Crystal	Symmetry	Theory	Tc (isotropic Migdal–Eliashberg) [K]
Sc6SiSe5	C2/m	isotropic Eliashberg theory in r²SCAN	0.0
Nb3BeC	Cmcm, orthorhombic	isotropic Eliashberg theory in r²SCAN	0.2